delta′-LiAl<sub>3</sub> (Pm-3m) | PBE | unit-cell volume 65.08 Å³ | number of formula units Z 1
TlPbI3 (Cmcm) | r²SCAN | unit-cell volume 845.2 Å³ | number of formula units Z 4
MnPt<sub>2</sub> (C2/m) | SevenNet-0 (machine-learned potential) | unit-cell volume 182.4 Å³ | number of formula units Z 4 | volume per atom 15.20 Å³
h-terbium indate | PBEsol | unit-cell volume (30 atoms) 420.3 Å³ | volume per atom 14.01 Å³
GeB<sub>4</sub>O<sub>7</sub> (P2<sub>1</sub>2<sub>1</sub>2) | r²SCAN+rVV10 | unit-cell volume 222.0 Å³ | number of formula units Z 2
Ta<sub>5</sub>W<sub>3</sub>N<sub>8</sub> (C2/m) | r²SCAN+SOC | unit-cell volume (32 atoms) 334.7 Å³
strontium hydride fluoride (P-62m) | optB86b-vdW | unit-cell volume 135.1 Å³ | number of formula units Z 3 | volume per atom 15.01 Å³
Y<sub>2</sub>SnS (R-3m) | PBEsol | unit-cell volume (hexagonal axes, 12 atoms) 287.2 Å³
tetragonal lead titanate (P4mm) | r²SCAN+rVV10 | unit-cell volume 63.20 Å³ | number of atoms in the cell 5
wurtzite cadmium selenide | r²SCAN+rVV10 | unit-cell volume (Z = 2) 113.7 Å³
SrPdSi<sub>3</sub> (I4mm) | r²SCAN | unit-cell volume (Z = 2) 186.0 Å³
LiSc2O3 (Cmmm) | r²SCAN | unit-cell volume (24 atoms) 244.1 Å³
NiAl<sub>2</sub> (P-3m1) | EAM (force field) | unit-cell volume (Z = 1) 40.27 Å³
Hf2NbGa2 (P4/mbm) | r²SCAN | unit-cell volume (10 atoms) 183.0 Å³ | volume per atom 18.30 Å³
MgCd<sub>5</sub>Zn<sub>4</sub>Sn<sub>2</sub> (I4/mmm) | r²SCAN+rVV10 | unit-cell volume 476.3 Å³ | number of formula units Z 2
KNbS2 (P-6m2) | WC | unit-cell volume (Z = 1) 78.30 Å³